Crystal	Space group	Method	Result
AgScSnO₄	I-4, tetragonal	HSE06	unit cell volume 256.3 Å³; number of formula units Z 2
NbVO₄	P-6m2, hexagonal	PBE+D3(BJ)	unit cell volume (6 atoms) 68.19 Å³
LiBa₅GaN₃F₅	Pnma, orthorhombic	r2SCAN	unit cell volume (Z = 4) 1070 Å³; volume per atom 17.83 Å³
NaCuH₂S₂	Pccm, orthorhombic	PBE	unit cell volume (12 atoms) 205.2 Å³
ZnHg₃S₂Se₂	C2, monoclinic	Stillinger-Weber (force field)	unit cell volume 403.3 Å³; number of atoms in the cell 16
YPd2Tl	Fm-3m	r2SCAN	unit cell volume (16 atoms) 314.2 Å³; volume per atom 19.64 Å³
YCu₂Ag₂Zn₂	Imm2, orthorhombic	LDA	unit cell volume 216.5 Å³; number of formula units Z 2; volume per atom 15.47 Å³
Ag₂CdSiS₃Se	Cm, monoclinic	PBEsol	unit cell volume 356.8 Å³; number of formula units Z 2; volume per atom 22.30 Å³
YPt5	P6/mmm	r2SCAN	unit cell volume 108.2 Å³; number of formula units Z 1
Sr2ZrTiO6	P4/mmm	rigid-ion Morse (force field)	unit cell volume 132.1 Å³; number of atoms in the cell 10
Sc₄Se₃S	Pm-3m, cubic	r2SCAN	unit cell volume 157.7 Å³; number of atoms in the cell 8
Zr₂Se₃S₃	Pm, monoclinic	r²SCAN+rVV10	unit cell volume 179.3 Å³; number of formula units Z 1
WMo2Pt	P4/mmm	PBE	unit cell volume 62.58 Å³; number of formula units Z 1; volume per atom 15.65 Å³
Li₄WO₅	I4, tetragonal	HSE06	unit cell volume (Z = 2) 178.4 Å³
LaScCu₄	P6/mmm, hexagonal	r2SCAN	unit cell volume 108.1 Å³; number of atoms in the cell 6; volume per atom 18.01 Å³
Ti₅Mo	P6/mmm, hexagonal	r2SCAN	unit cell volume (6 atoms) 99.55 Å³
KLuTe₂	P6₃/mmc, hexagonal	CAM-B3LYP+SOC	unit cell volume (8 atoms) 281.9 Å³; volume per atom 35.24 Å³
Ba₂YPd₃	P-4m2, tetragonal	r2SCAN	unit cell volume (6 atoms) 171.4 Å³; volume per atom 28.57 Å³
Li₃B₁₃N₁₃	Pm, monoclinic	r²SCAN+rVV10	unit cell volume 259.5 Å³; number of formula units Z 1
Ta₃TiO₈	I-42m, tetragonal	PBEsol	unit cell volume 247.1 Å³; number of formula units Z 2
Mo₃Pt₅	Pmm2, orthorhombic	PET-OMat-S (machine-learned potential)	unit cell volume 124.2 Å³; number of formula units Z 1
Re₃Ir	I4/mmm, tetragonal	r2SCAN	unit cell volume 116.4 Å³; number of atoms in the cell 8; volume per atom 14.55 Å³
CaAu₂Al	Cmcm, orthorhombic	r2SCAN	unit cell volume (Z = 4) 333.2 Å³
SrUO2(SeO3)2	P-1	HSE06+D3	unit cell volume (Z = 2) 380.2 Å³; volume per atom 15.84 Å³